Cl6 Mg1 Mn1 Rb2 in R-3m by r2SCAN+U+rVV10 => convex hull distance ΔE_hull 5 meV atom⁻¹, ρ_calc 3.00 g/cm3
O7 Ta2 Th1 in C2/m by r2SCAN meta-GGA => convex hull distance ΔE_hull 0.0 meV atom⁻¹, cohesive energy of the solid 7.61 eV/atom, ρ_calc 9.37 g/cm3, spin-orbit-corrected formation energy per atom -3.435 eV/atom
Pb4P6N12S in I-43m by r2SCAN meta-GGA => convex hull distance ΔE_hull 0.0 meV atom⁻¹, cohesive energy of the solid 4.39 eV/atom, ρ_calc 5.78 g/cm3, spin-orbit-corrected formation energy per atom -0.343 eV/atom
Ba2CdAs2 in Cmc21 by r2SCAN+rVV10 => convex hull distance ΔE_hull 0.0 meV atom⁻¹, cohesive energy of the solid 3.54 eV/atom, ρ_calc 5.53 g/cm3
V3O7 in C2/c by r2SCAN+U => convex hull distance ΔE_hull 1 meV atom⁻¹, ρ_calc 3.59 g/cm3 [experiment: density = 3.58 g/cm³]
ordered CsSr0.5Ca0.5Cl3 in Fm-3m by r2SCAN+rVV10 => convex hull distance ΔE_hull 17 meV atom⁻¹, cohesive energy of the solid 4.04 eV/atom, ρ_calc 3.04 g/cm3
Br1 Cl1 Ti1 in Pmn2_1 by r2SCAN+U+rVV10 => convex hull distance ΔE_hull 4 meV atom⁻¹, ρ_calc 3.57 g/cm3
K2 Pa1 Pb1 S4 in P2/m by r2SCAN+rVV10 => convex hull distance ΔE_hull 9 meV atom⁻¹, cohesive energy of the solid 4.53 eV/atom, ρ_calc 4.85 g/cm3, spin-orbit-corrected formation energy per atom -1.486 eV/atom